Calculated properties

Q: What does DFT-r2SCAN give for AgCaZn3 [I4mm, No. 107]?
A: The volume per atom is 19 A^3/atom.

Task: estimate the DFT-HSE06 result for a C16H10AgClN2O4(10-2) slab [Pc, No. 7] (outermost layer H, subsurface H and C, from the bulk band edges).
Answer: surface ionization potential 6.2 eV

Q: What does r2SCAN+rVV10 give for Bi4S7Y [Cm, No. 8]?
A: The EFG Vzz (Y) is 2.38 ×10²¹ V/m² and the η of the EFG at Y is 0.23.

Task: estimate the r2SCAN + SOC result for n-type carriers in Cs2BeF4 (cesium tetrafluoroberyllate) [Pnma, No. 62].
Answer: (PF/τ)_max (300 K) 2.8 ×10¹⁰ W/(m K² s), (PF/τ)_max (600 K) 7.7 ×10¹⁰ W/(m K² s) and (PF/τ)_max (900 K) 14 ×10¹⁰ W/(m K² s)

Q: What does DFT-r2SCAN give for Sr2Au [Cmc21]?
A: The volume per atom is 37 A^3/atom.

Q: What does DFT-r2SCAN give for the (103) surface of Y2FeAl4Ge2 [I4/mmm] (ending in Y over Al)?
A: The directionally averaged tensile surface stress is 0.8 N/m.

Q: What does DFT-r2SCAN give for SrHfO3 (strontium hafnate) [Cmcm, No. 63]?
A: The NN Hf–O separation is 2.08 Å and the NN Sr–O separation is 2.52 Å.

Q: What does r2SCAN+rVV10 shifted to the HSE06 gap give for BeBr4RbTl [P2_1/m, No. 11]?
A: The RI (long-wavelength limit) is 1.87, the ion-clamped dielectric constant is 3.50, the refractive index at 589 nm is 1.92, the Δn(λ → ∞) is 0.021, the birefringence (λ = 589 nm) is 0.024 and the νd is 28.

Q: What does r2SCAN+U+rVV10 give for Br2I4NiTl2 [C2/m, No. 12]?
A: The absolute local spin moment on Ni including SOC is 1.53 μ_B.

Task: estimate the r2SCAN+rVV10 result for an ordered Hg0.8Cd0.2Te0.2Se0.8(101) slab [I-4m2, No. 119] (outermost layer Hg, subsurface Se and Cd and, on the other side, outermost layer Se, subsurface Hg and Se).
Answer: surface energy averaged over both terminations 0.36 J/m² and half the trace of the mean surface stress tensor (tensile positive) 0.3 N/m

Q: What does DFT-r2SCAN give for Mo12PtSi3 [Pmmm, No. 47]?
A: The enthalpy of formation is -0.3 eV/atom.

Q: What does DFT-r2SCAN give for CuSnAs2 [I-42d]?
A: The ε1 at 633 nm is 3.0 and the dielectric loss factor ε″ at 633 nm wavelength is 6.9.

Q: What does DFT-r2SCAN give for GaLaPt2Si [P4/nmm, No. 129]?
A: The mean Bader charge on lanthanum atoms is 1.65 e, the mean Bader charge on platinum atoms is -1.45 e, the mean Bader charge on gallium atoms is 0.42 e and the mean Bader charge on silicon atoms is 0.84 e.

Task: estimate the DFT-r2SCAN result for Ge2Ni2Sc [P4/nmm, No. 129].
Answer: density of states at the Fermi level 0.56 per eV per atom

Q: What does r2SCAN+rVV10 with HSE06 band edges give for vanadium substituting for Zr in Ruddlesden-Popper Ba2S4Zr (at the chemical potential limit most favorable to the defect) (remark: The perfect crystal gains by a distortion that a defect or a carrier set off in another calculation, so it is probably unstable at 0 K, and these numbers are for the undistorted form)?
A: The formation energy for EF in the middle of the band gap is 0.64 eV.

Q: What does DFT-r2SCAN give for Y2SeS [R3m]?
A: The elongation of the Wulff polyhedron is 1.03, the degree of flatness of the equilibrium particle shape is 1, the percentage area of the main crystallographic form in the equilibrium habit is 45 %, the Wulff-averaged surface energy is 0.91 J/m², the ΔEf (5 nm particle) is -1.984 eV/atom and the equilibrium morphology sphericity is 0.92.

Q: What does r2SCAN+rVV10 with HSE06 band edges give for Cmcm ScGe2(010) on R-3m KNdS2(10-14) (remark: this method failed a lab check: a barrier's change between two metals on one substrate; 4f levels left out)?
A: The n-type Schottky barrier is 1.04 eV and the p-type Schottky barrier is 2.03 eV.

Task: estimate the r2SCAN with HSE06 band edges result for a N-on-O antisite defect in Ge2N2O [Cmc2_1, No. 36] (in equilibrium with the host's decomposition products).
Answer: E_f(q = 0, EF = E_VBM) 2.21 eV and E_f(q = -1, EF = E_VBM) 4.38 eV

Task: estimate the PBE0 result for the O self-interstitial neighboring Y substituting for Al in alpha-aluminum oxide.
Answer: (2+/+) thermodynamic transition level above the valence band edge 0.62 eV and (+/0) thermodynamic transition level above the valence band edge 1.56 eV

Q: What does DFT-r2SCAN give for Ga2Ir2Ti [Pmmn, No. 59]?
A: The L* value is 77, the a* is 1, the b* coordinate in CIELAB colour space is 2 and the CIELAB chroma is 3.

Task: estimate the r2SCAN+rVV10 result for a CuMnTe4(001) slab [P2/m, No. 10] (outermost layer half a layer of Cu, subsurface Te).
Answer: directionally averaged tensile surface stress 0.1 N/m

Q: What does DFT-r2SCAN give for C2Ta2TiW [P3m1, No. 156]?
A: The volumetric mass density is 12.94 g/cc, the mean nearest-neighbour distance is 2.149 Å, the lattice parameter a is 3.071 Å, the c lattice constant is 9.703 Å and the average distance from the Ti site to its 3 nearest neighbors is 2.138 Å.

Task: estimate the DFT-r2SCAN result for SrZnO2 (strontium zinc oxide) [P3_121, No. 152].
Answer: volumetric mass density 5.06 g/cc, E_hull (compound itself excluded from the hull) 27 meV per atom and cohesive energy 4.53 eV/atom

Task: estimate the r2SCAN+rVV10 with HSE06 band edges result for Fm-3m Al(100) on R-3m AgScO2(01-12) (remark: this method failed a lab check: a barrier's change between two metals on one substrate).
Answer: n-type Schottky barrier 0.714 eV and p-type Schottky barrier 2.81 eV